Simulation summary

formula; space group; functional; result
Ca3CuIrO6; C2/c; HSE06; theoretical min. direct gap 1.59 eV
K2CaP4O12; I-4; HSE06; "theoretical min. direct gap 7.83 eV; theoretical band gap including spin-orbit coupling 7.71 eV"